r2SCAN+rVV10 with HSE06 band edges run on C15 ZrW2(100)/orthorhombic antimony trisulfide (100) (remark: this method failed a lab check: a barrier's change between two metals on one substrate) finished: electron barrier height = 0.79 eV, hole barrier height = 1.00 eV
r2SCAN with HSE06 band edges run on Ti3Rh5 on Si(001) (remark: this method failed its lab check) finished: electron barrier height = 0.54 eV, hole barrier height = 0.58 eV